[HISS] Cr3CoTe4Br4 (P1, triclinic) (remark: another spin order may be lower): total magnetic moment = 9.0 μB/formula unit
[optB86b-vdW] Au7Co (Fm-3m, cubic) (remark: not the ground state): total magnetic moment = 1.78 μB/formula unit